Calculations on the (001) surface of Na(H3PO4)(H2PO4) (sodium pentahydrogen bis(phosphate)) (space group P2_1/c, No. 14) (terminated by H (out of HO2) over O (out of PO), H, O, P (out of PO), 2 O (out of HO2) and HO2, from the bulk band edges) with HSE06 yield a surface IP of 8.30 eV.
With r2SCAN+rVV10, we obtain for the (001) surface of LiPbI3 (lithium lead triiodide) (space group P2_1/m, No. 11) a surface IP of 6.59 eV.
Calculations on the (110) surface of NiV2O6 (space group C2/c) (ending in O (out of VO2) over VO (out of VO2) and O, from the bulk band edges) with r2SCAN+U yield a surface IP of 8.83 eV.
With r2SCAN+rVV10, we obtain for the (001) surface of La2OSe2 (space group Pnma, No. 62) (terminated by Se over La, La, O, Se and Se, from the bulk band edges) a surface IP of 6.02 eV.
Calculations on the (021) surface of C6H4AgN5 (space group P-1, No. 2) (terminated by H over AgCNH2, from the bulk band edges) with HSE06 yield a surface IP of 6.52 eV.
With HSE06, we obtain for the (110) surface of Li2SnF6 (lithium hexafluorostannate) (space group P4_2/mnm, No. 136) (terminated by F (out of 3 F) over 2 F (out of 3 F) and Li4Sn2F6, from the bulk band edges) a surface IP of 11.96 eV.
With r2SCAN, we obtain for the (11-20) surface of MgCdInAsSe2 (space group P6_3mc, No. 186) a surface IP of 5.71 eV.
Calculations on the (010) surface of ordered Ba0.25Sr0.75O (space group Cmmm, No. 65) (terminated by Sr2O2 over BaSrO2, from the bulk band edges) with HSE06 yield a surface IP of 4.52 eV.
With r2SCAN+rVV10, we obtain for the (10-10) surface of ZnTe (zinc telluride) (space group P6_422, No. 181) (terminated by half a layer of Zn2Te2 over ZnTe, from the bulk band edges) a surface IP of 5.15 eV. As measured, ZnTe (F-43m) has a surface ionisation energy of 5.79 eV.
With r2SCAN+D4, we obtain for the (100) surface of MgZn2S2Te (space group Imm2, No. 44) (8.0 Å film) a surface IP of 5.46 eV.
Calculations on the (110) surface of CaF2 (space group P42/mnm) with r2SCAN yield a surface IP of 8.54 eV. In experiments on CaF2 (Fm-3m), the surface ionisation energy is 11.96 eV (printed as work function, counted from valence band top).
With r2SCAN, we obtain for the (001) surface of Ba4Cu2O7 (space group P2_1/c, No. 14) (terminated by O over Ba, O and Cu, from the bulk band edges) a surface IP of 4.16 eV.
With SCAN+rVV10, we obtain for a sheet of ZrBrCl (remark: doubtful) an IP of 4.18 eV.
With HISS+SOC, we obtain for a sheet of Hf2ZrS4Se2 (space group Cm) (2 layers) (remark: doubtful) a surface IP of 6.76 eV.
Calculations on the (001) surface of BaH4O2Br2 (space group C2/c) (15.2 Å film) with PBEsol yield a surface IP of 6.56 eV.
Calculations on the (110) surface of In2GaAs3 (space group C222_1, No. 20) (17.0 Å film) with HSE06 yield a surface IP of 5.00 eV.
With v2-sregTM, we obtain for the (110) surface of MgAg2TeSe4 (space group Imma, No. 74) (5.6 Å film) a surface IP of 5.05 eV.
Calculations on the (010) surface of La2Cu2O5 (space group Pbam) with r2SCAN+U yield a surface IP of 4.99 eV.
With HSE06, we obtain for the (110) surface of ordered Hg0.5Cd0.5S (space group Pna2_1, No. 33) (terminated by HgS over HgS, from the bulk band edges) a surface IP of 5.94 eV.
Calculations on the (001) surface of V2O5 (divanadium pentoxide) (space group P4/nmm, No. 129) with r2SCAN yield a surface IP of 7.89 eV.
With HSE06, we obtain for the (001) surface of CsUO2(SeO3)Cl (space group P2_1/c, No. 14) (terminated by O over Cs, from the bulk band edges) a surface IP of 7.36 eV.
Calculations on a (11-20)-oriented film of PbSnTe2 (about 9 Å thick ({110} on the underlying cubic axes), with S for the outermost Te) with HSE06 yield an IP of 4.64 eV.
Calculations on the (010) surface of Te2SO7 (space group Pmn2_1, No. 31) (terminated by half a layer of O over S, 2 O, half a layer of O and 2 Te, from the bulk band edges) with HSE06 yield a surface IP of 9.23 eV.
With HSE06, we obtain for the (001) surface of NaReO4 (sodium rhenate(VII)) (space group I4_1/a, No. 88) (terminated by 2 O over NaRe, from the bulk band edges) a surface IP of 9.20 eV.
Calculations on the (001) surface of C10H8N6Se2Zn (space group Cmce, No. 64) (terminated by Se over 2 H, C2N2 (out of C2N3), C, C4H4, C2N3, 2 H and Zn, from the bulk band edges) with r2SCAN+rVV10 yield a surface IP of 6.36 eV.
Calculations on the (100) surface of AgCd2AlSe4 (space group I-42m, No. 121) (12.0 Å film) with r2SCAN yield a surface IP of 6.16 eV.
Calculations on the (001) surface of Mg7NiO8 (space group P4/mmm, No. 123) (terminated by Mg2O2 over Mg2O2 and Mg2O2, from the bulk band edges) with HSE06 yield a surface IP of 5.66 eV.
With r2SCAN+U, we obtain for the (010) surface of monoclinic magnesium wolframate a surface IP of 7.31 eV.
Calculations on the (001) surface of Nb2Ir2InSb (space group I-42d, No. 122) (terminated by Nb2InSb over 2 Ir, from the bulk band edges) with r2SCAN yield a surface IP of 4.42 eV.
Calculations on the (001) surface of Rb2AgVS4 (space group Fddd, No. 70) (terminated by Rb over 2 S, from the bulk band edges) with HSE06 yield a surface IP of 4.99 eV.
Calculations on the (110) surface of Mn3Al2Si3O12 garnet with r2SCAN+U yield a surface IP of 5.16 eV.
Calculations on the (100) surface of KNaPrNbO5 (space group P4/nmm) (ending in 2 O over KNaPrNbO, from the bulk band edges) with HSE06 (remark: 4f levels left out) yield a surface IP of 5.08 eV.